Calculated properties

hafnium titanium boride (HfTi2B6) (space group P6/mmm) by PBEsol, quasi-harmonic to first order, at constant pressure => heat capacity at constant pressure at 300 K by PBEsol 137.7 J/(mol K)
PdAg4Zn4In (space group P4mm) by PBEsol, quasi-harmonic to first order, at constant pressure, with the electrons' part, if any => heat capacity at constant pressure at 300 K by PBEsol 258 J/(mol K)
lanthanum thorium phosphide (La3Th5P8) (space group R-3m) by PBEsol, quasi-harmonic to first order, at constant pressure, with the electrons' part, if any => heat capacity at constant pressure at 300 K by PBEsol 381 J/(mol K)
Ba-Bi compound Ba2Bi3 (space group Immm) by PBEsol, quasi-harmonic to first order, at constant pressure, with the electrons' part, if any => heat capacity at constant pressure at 300 K by PBEsol 129.0 J/(mol K)
ErGa4 (space group Imma) by PBEsol, quasi-harmonic to first order, at constant pressure, with the electrons' part, if any => heat capacity at constant pressure at 300 K by PBEsol 125.5 J/(mol K)
lutetium palladium arsenide (LuPdAs) (space group P-62m) by PBEsol, quasi-harmonic to first order, at constant pressure, with the electrons' part, if any => heat capacity at constant pressure at 300 K by PBEsol 74.4 J/(mol K)
lithium germanide (LiGe) (space group I41/a) by PBEsol, quasi-harmonic to first order, at constant pressure, with the electrons' part, if any => heat capacity at constant pressure at 300 K by PBEsol 46.8 J/(mol K)
zirconium antimonide (Zr5Sb4) (space group P63/mcm) by PBEsol, quasi-harmonic to first order, at constant pressure, with the electrons' part, if any => heat capacity at constant pressure at 300 K by PBEsol 223.2 J/(mol K)
La-Pt compound La4Pt3 (space group I-43d) by PBEsol, quasi-harmonic to first order, at constant pressure, with the electrons' part, if any => heat capacity at constant pressure at 300 K by PBEsol 180.6 J/(mol K)
thorium molybdenum carbide (Th2Mo2C3) (space group C2/m) by PBEsol, quasi-harmonic to first order, at constant pressure, with the electrons' part, if any => heat capacity at constant pressure at 300 K by PBEsol 144.2 J/(mol K)
magnesium rhodium arsenide (Mg5Rh8As3) (space group Pm-3m) by PBEsol, quasi-harmonic to first order, at constant pressure, with the electrons' part, if any => heat capacity at constant pressure at 300 K by PBEsol 387 J/(mol K)
Hf-Zr-Ir-Al compound Hf3Zr3IrAl2 (space group P-62m) by PBEsol, quasi-harmonic to first order, at constant pressure, with the electrons' part, if any => heat capacity at constant pressure at 300 K by PBEsol 222.3 J/(mol K)
NiSi4P3 (space group Pmm2) by PBEsol, quasi-harmonic to first order, at constant pressure, with the electrons' part, if any => heat capacity at constant pressure at 300 K by PBEsol 165.6 J/(mol K)
V-Ru-Rh-Zn compound VRuRhZn (space group P4/nmm) by PBEsol, quasi-harmonic to first order, at constant pressure => heat capacity at constant pressure at 300 K by PBEsol 94.8 J/(mol K)
Nb-Mo compound NbMo3 (space group Fm-3m) by PBEsol, quasi-harmonic to first order, at constant pressure => heat capacity at constant pressure at 300 K by PBEsol 94.8 J/(mol K)
NaHg2O2I (space group P6222) by PBEsol, quasi-harmonic to first order, at constant pressure => heat capacity at constant pressure at 300 K by PBEsol 136.8 J/(mol K)